Calculated properties

MoNbCu3Al3 intermetallic (P4mm, #99) was studied in r²SCAN+rVV10+SOC, where its average DOS within approximately ±0.2 eV of the Fermi level equals 0.620 states/eV per atom.
Within r²SCAN with HSE06 band edges, a substitutional thulium impurity at the strontium site in SrCuSeF (P4/nmm, #129) (in the growth environment that most promotes this defect) (remark: further charges may be stable) is found to have a ΔEf(q = +1) with the Fermi energy at the VBM of 0.56 eV.
P212121 Rb2S5(001) on P42/mnm SnO2(110) was studied in r²SCAN+rVV10, where its work of separation equals 0.85 J m⁻², its minimum distance across the interface d_min equals 2.55 angstrom and its interface dipole equals -2.90 eV.
Within r²SCAN, a monazite-type BiAsO4(010) slab is found to have a surface energy σ of 0.5 J m⁻².
erbium bismuth tungsten oxide (ErBiW2O9) (Pnma, #62) was studied in PBE+D3, where its heat of formation equals -2.4 eV/atom.
A random solid solution of Mg0.625Cr0.375O (Fm-3m, #225) was studied in r²SCAN (remark: The cell didn't keep the structure that is given, since it was strained by 7%, so its values are those of a distorted form), where its average Mg–O bond length equals 2.13 angstrom and its average Cr–O bond length equals 2.21 angstrom.
amorphous As23Sb23Se54 was studied in r²SCAN+rVV10 (remark: a learned potential made the glass), where its harmonic specific heat at 100 K equals 0.209 J g⁻¹ K⁻¹, its harmonic specific heat at 150 K equals 0.243 J g⁻¹ K⁻¹, its harmonic specific heat at 200 K equals 0.259 J g⁻¹ K⁻¹, its harmonic specific heat at 250 K equals 0.267 J g⁻¹ K⁻¹, its harmonic specific heat at room temperature equals 0.272 J g⁻¹ K⁻¹ and its harmonic specific heat at 400 K equals 0.277 J g⁻¹ K⁻¹.
Within GGA-PBEsol, TaZr3Ga2 intermetallic (Fmm2, #42) is found to have a bulk modulus of 135 GPa.